Crystal; Space group; System; Method; Remark; Result; observed
Pt₂SnVS₈; P3m1, No. 156; -; r2SCAN+D3(BJ); -; "lattice parameter a 3.527 Å; lattice constant c 21.64 Å; calculated density 5.813 g/cm³; nearest-neighbor distance averaged over all atoms 2.428 Å"; -
Sn₂FeHf₆; P6̄2m, No. 189; -; hybrid DFT (HSE06); -; calculated Eg 0.00 eV; -
NiSbF; Pmn2₁, No. 31; -; DFT (r2SCAN); -; formation enthalpy -0.80 eV/atom; -
Mg₄Ca₈Sr; I4/mmm, No. 139; -; DFT (r2SCAN); -; "Mg NQCC (absolute value) 2.23 MHz; highest NQR transition frequency for Mg 0.636 MHz"; -
romarchite (SnO); -; -; hybrid DFT (HSE06); -; "calculated direct band gap 2.58 eV; calculated fundamental gap including spin–orbit effects 0.27 eV"; smallest direct gap 2.5 eV, band gap 0.7 eV (indirect, approximate)
ZrAl₃MgN₅; R3m, No. 160; -; DFT (r2SCAN); -; optical dielectric constant calculated with r2SCAN 5.53; -
AlGaCu₂Se₂S₂; C2, No. 5; free holes; HSE06+SOC; -; "thermopower S with 1e+18 carriers/cm³ at room temperature 524 uV/K; thermopower S with 1e+19 carriers/cm³ at room temperature 332 uV/K; thermopower S with 1e+20 carriers/cm³ at room temperature 174 uV/K; thermopower S with 1e+21 carriers/cm³ at room temperature 77 uV/K"; -
substitutional P impurity (Ge or Si site) at the SiO₂/Si₀.₅Ge₀.₅(001) interface; -; 1.62×10¹⁴/cm²; DFT (r2SCAN); "energies inside the oxide are probably several eV too high; an idealized interface; this method failed its lab check"; "impurity energy on the Si sublattice in the first atomic plane of Si₀.₅Ge₀.₅, referenced to the principal interfacial site 2.13 eV; energy change on moving the impurity from the main interface site to the Si site in the bulk of SiO₂ 4.64 eV; energy change on moving the impurity from the main interface site to the O site in the bulk of SiO₂ 1.00 eV"; -
Sc₃O₇As; R3m, No. 160; -; DFT (r2SCAN); -; "number of electrons in occupied 3d states per Sc atom 1.2; mean energy of the filled scandium 3d states measured from the valence band edge -1.92 eV; number of electrons in occupied 4s states per As atom 0.5; mean energy of the filled arsenic 4s states measured from the valence band edge -8.29 eV; number of electrons in occupied 4p states per As atom 1.1; mean energy of the filled arsenic 4p states measured from the valence band edge -4.77 eV"; -
Zn₂Hg₂MgS₅; I4̄m2, No. 119; -; DFT (PBEsol); -; average volume per atom 22.2 A^3/atom; -
Ca2MgAu2; P4/mbm; -; DFT (r2SCAN); -; "average Bader volume per Ca atom 14.4 Å^3; average Bader volume per Mg atom 15.8 Å^3; average Bader volume per Au atom 38.9 Å^3"; -
Hg₃SeS₂; Cmc2₁, No. 36; -; r2SCAN+SOC; The undoped crystal's own electrons and holes change the coefficient by 10 μV/K or more up to 10¹⁹ per cm³ at 300 K, up to 10²⁰ at 600 K and up to 10²⁰ at 900 K, and the second set's often at heavier doping and lower temperature too. Those values, of which some even have their sign reversed, hang on the gap, and on giving electrons and holes the same relaxation time. r2SCAN can close a real gap. HSE06 gives these bands a gap of 0.23 eV; "thermoelectric power of the undoped crystal at room temperature -60 uV/K; thermoelectric power of the undoped crystal at 600 K -59 uV/K; thermoelectric power of the undoped crystal at 900 K -58 uV/K"; -
PbLiSeI; R3m, No. 160; -; hybrid DFT (HSE06); -; calculated Eg 2.12 eV; -
TaAlSrO₅; C2/c, No. 15; -; r2SCAN+rVV10; -; "modulus of rigidity 59 GPa; modulus of elasticity 155 GPa"; -
Ba6HfO8; Fm-3m; holes; HSE06+SOC; -; "thermopower S with 1e+18 carriers/cm³ at room temperature 646 uV/K; thermopower S with 1e+19 carriers/cm³ at room temperature 450 uV/K; thermopower S with 1e+20 carriers/cm³ at room temperature 274 uV/K; thermopower S with 1e+21 carriers/cm³ at room temperature 134 uV/K"; -
LaCoB5O10; P21/c; -; r2SCAN+U; -; Curie–Weiss θ 8.0 K; -
La₂PBr₂ bilayer; -; -; r2SCAN+rVV10; -; "work of adhesion 0.204 J/m2; interlayer shear stiffness 10.1 GPa/nm; vdW gap between facing atomic planes 3.05 Å"; -
Rb₅O₂Cl; I4/mcm, No. 140; -; r2SCAN+rVV10; -; "energy above the convex hull 13 meV/atom; E_coh per atom 2.80 eV/atom; calculated density 3.91 g/cm³"; -
RhLiP₂O₇; P2₁, No. 4; -; DFT (r2SCAN); -; "electric field gradient Vzz at Li 0.147 ×10²¹ V/m²; EFG asymmetry parameter η at the Li site 0.86; Li NQCC (absolute value) 0.142 MHz; highest NQR transition frequency for Li 0.079 MHz; electric field gradient Vzz at Rh 3.42 ×10²¹ V/m²; EFG asymmetry parameter η at the Rh site 0.84"; -
TiCaSb₂; R3̄m, No. 166; Hf on the Ti site, x_Hf = 14.3%; DFT (r2SCAN); -; "lattice parameter a 4.116 Å; lattice constant c 21.75 Å; mean dopant-site bond length (CN = 6) 2.905 Å; ΔV_atom/V_atom 0.977 %"; -
PrIn2Cl5; Pnma; -; r2SCAN+rVV10; -; "mean Bader charge on praseodymium atoms 2.16 e; mean Bader charge on indium atoms 0.82 e; mean Bader charge on chlorine atoms -0.76 e"; -
3C-SiC; F4̄3m, No. 216; Clᵢ migration, +1 charge state; hybrid DFT (HSE06); -; energy barrier for three-dimensional migration 1.76 eV; -
Zr5Si4; P41212; -; DFT (r2SCAN); -; "average vibrational frequency of the zirconium atoms 176 cm^-1; average vibrational frequency of the silicon atoms 303 cm^-1"; -
Na2PdO2; Immm; Cl on O's site; r2SCAN with HSE06 band edges; further charges may be stable; "trap level Et − Ev (1+/0) 1.82 eV; trap depth Ec − Et (1+/0) 1.29 eV"; -